Calculated properties

* rhombohedral B2NP (space group R3m, No. 160): GGA-PBE volume of the conventional unit cell (hexagonal axes) 107.4 Å³, number of formula units Z 3
* hexagonal RuYZn (space group P-6m2, No. 187): GGA-PBEsol unit cell volume (3 atoms) 55.69 Å³, volume per atom 18.56 Å³